Simulation summary

With HSE, we obtain for Na2CeNpCl8 (P-1) a computed min. direct gap of 3.47 eV. With HSE, we obtain for CaHgCl2 (R-3m) a computed min. direct gap of 3.87 eV, a computed E_gap with SO coupling of 3.44 eV and a computed minimum vertical band gap in the presence of SOC of 3.76 eV.